DFT results

Calculations on Sr₂LaNbO₆ [C2/m] with DFT-PBEsol yield a K0 of 132 GPa.

With r2SCAN with HSE06 band edges, we obtain for the Zn(Ge) defect in kesterite Ag₂ZnGeS₄ a no. of unpaired electrons for defect charge -1 of 1 and a no. of unpaired electrons for defect charge -2 of 0.00.